Calculated properties

Within optB86b-vdW, ZnP₂ (P6₃/mmc) is found to have a density of 4.41 g/cm³, an energy above competing phases of 333 meV/atom and a states at Fermi level of 0.37 per eV per atom. In experiments on ZnP2 (phase not stated), the density is 3.51 g/cm³.